DFT results

crystal, space group, theory, result
Ta₄HgBi₂, I4/mmm, r²SCAN, volume of the unit cell 333.2 Å³; number of atoms in the cell 14; volume per atom 23.80 Å³
B3 zinc oxide, -, PBE, unit cell volume (Z = 4) 98.56 Å³